formula; space group; system; theory; result
Sr₂IrAu₃Ga₄; P4̄m2; -; r2SCAN; "unscreened plasma frequency 4.03 eV; Fermi-surface rms average of vF 5.27 ×10⁵ m/s; electrical resistivity times electron MFP 17.3 ×10⁻¹⁶ Ω m²; smallest intraband plasma frequency 1.36 eV; maximum plasma energy ħω_p 4.84 eV; ρλ product along the best axis 12.1 ×10⁻¹⁶ Ω m²"
MgCd₃Zn₂Se₆; P3m1; +2.4% biaxial (112̄0) strain at constant perpendicular cell length; DD-r²SCANH; calculated E_gap 2.07 eV